## sapphire (Al2O3), point defect Ni_{i}, in the growth environment that most promotes this defect
r2SCAN with HSE06 band edges results
formation energy with Fermi level at valence band top (charge +4): -4.19 eV
formation energy with Fermi level at valence band top (charge +3): -3.70 eV
formation energy with Fermi level at valence band top (charge +2): -2.71 eV
formation energy with Fermi level at valence band top (charge +1): 1.94 eV
formation energy with Fermi level at valence band top (charge 0): 7.76 eV
formation energy with Fermi level at valence band top (charge -1): 15.69 eV

## Y2(CN2)3 (R-3c), interstitial Y, in equilibrium with the phases into which the crystal would decompose
r2SCAN with HSE06 band edges results
formation energy with Fermi level at valence band top (charge +3): -6.39 eV
formation energy with Fermi level at valence band top (charge +2): -3.21 eV
formation energy with Fermi level at valence band top (charge 0): 3.55 eV
formation energy with Fermi level at valence band top (charge -1): 7.29 eV
formation energy with Fermi level at valence band top (charge -2): 12.08 eV

## antiperovskite Mg3BiN, point defect Tm_{Mg}, in the growth environment that most promotes this defect
r2SCAN with HSE06 band edges results
formation energy with Fermi level at valence band top (charge +1): -0.26 eV
formation energy with Fermi level at valence band top (charge 0): 1.00 eV

## CdSnF6 (No. 148), point defect Cd_{Sn}, in the growth environment that most promotes this defect
r2SCAN with HSE06 band edges results
remark: further charges may be stable
formation energy with Fermi level at valence band top (charge -1): 5.46 eV
formation energy with Fermi level at valence band top (charge -2): 9.68 eV

## yavapaiite-type BaGe(PO4)2 (C2/m), C on O's site, site 8j at 0.02 0.25 0.32, in the growth that favours it most
r2SCAN with HSE06 band edges results
remark: further charges may be stable
formation energy with Fermi level at valence band top (charge 0): 4.64 eV
formation energy with Fermi level at valence band top (charge -1): 8.23 eV
formation energy with Fermi level at valence band top (charge -2): 13.45 eV

## Li5TlO4 (No. 137), point defect F_{O}, Wyckoff position 8g (0.25, 0.13, 0.91), chemical potential limit giving the lowest defect formation energy
r2SCAN with HSE06 band edges results
remark: further charges may be stable
formation energy with Fermi level at valence band top (charge +1): -1.34 eV

## MoO3 (Pna21), Ta on Mo's site, in the growth that favours it most
r2SCAN with HSE06 band edges results
formation energy with Fermi level at valence band top (charge 0): 2.31 eV
formation energy with Fermi level at valence band top (charge -1): 3.21 eV

## LaBiCu2O2Se2 (P4mm), Mg on Cu's site, in the growth that favours it most
r2SCAN with HSE06 band edges results
formation energy with Fermi level at valence band top (charge +1): 1.49 eV
formation energy with Fermi level at valence band top (charge 0): 2.49 eV

## GaSe (No. 12), point defect Va_{Ga}, Wyckoff 4i, x = 0.25, y = 0, z = 0.7, growth conditions giving the defect its lowest formation energy
r2SCAN+rVV10 with HSE06 band edges results
remark: further charges may be stable
formation energy with Fermi level at valence band top (charge +2): 2.13 eV
formation energy with Fermi level at valence band top (charge +1): 1.68 eV
formation energy with Fermi level at valence band top (charge 0): 2.20 eV
formation energy with Fermi level at valence band top (charge -1): 2.35 eV
formation energy with Fermi level at valence band top (charge -2): 4.31 eV
formation energy with Fermi level at valence band top (charge -3): 6.17 eV

## chalcopyrite AgAlS2, point defect Cl_{S}, in the growth environment that most promotes this defect
r2SCAN with HSE06 band edges results
formation energy with Fermi level at valence band top (charge +1): -0.61 eV
formation energy with Fermi level at valence band top (charge 0): 2.38 eV
formation energy with Fermi level at valence band top (charge -1): 5.40 eV

## Ga2Si2O7 (No. 14), point defect Mg_{Ga}, in the growth environment that most promotes this defect
r2SCAN with HSE06 band edges results
formation energy with Fermi level at valence band top (charge +1): 1.69 eV
formation energy with Fermi level at valence band top (charge 0): 1.73 eV
formation energy with Fermi level at valence band top (charge -1): 3.28 eV

## ordered HgGeAs0.5P1.5 (No. 5), point defect C_{As}, in the growth environment that most promotes this defect
r2SCAN with HSE06 band edges results
formation energy with Fermi level at valence band top (charge 0): 2.97 eV
formation energy with Fermi level at valence band top (charge -1): 2.97 eV

## wurtzite AlN (No. 186), point defect W_{Al}, in the growth environment that most promotes this defect
r2SCAN with HSE06 band edges results
formation energy with Fermi level at valence band top (charge +3): -3.70 eV
formation energy with Fermi level at valence band top (charge +1): 0.42 eV
formation energy with Fermi level at valence band top (charge 0): 4.62 eV
formation energy with Fermi level at valence band top (charge -1): 9.34 eV
formation energy with Fermi level at valence band top (charge -2): 14.89 eV

## CuAsO4 (No. 12), point defect Va_{O}, Wyckoff 4i, x = 0.15, y = 0, z = 0.59, at equilibrium with the decomposition phases
r2SCAN+rVV10 with HSE06 band edges results
remark: further charges may be stable
formation energy with Fermi level at valence band top (charge +2): -0.68 eV

## ZnRh2O4 (No. 227), vanadium-for-Rh substitution, in the growth environment that most promotes this defect
r2SCAN with HSE06 band edges results
formation energy with Fermi level at valence band top (charge 0): 0.70 eV
formation energy with Fermi level at valence band top (charge -1): 3.42 eV

## Cd3(AsO4)2 (No. 14), point defect Si_{As}, Wyckoff site 4e at 0.08, 0.64, 0.89, growth conditions giving the lowest defect formation energy
r2SCAN with HSE06 band edges results
remark: further charges may be stable
formation energy with Fermi level at valence band top (charge 0): 1.57 eV
formation energy with Fermi level at valence band top (charge -1): 3.21 eV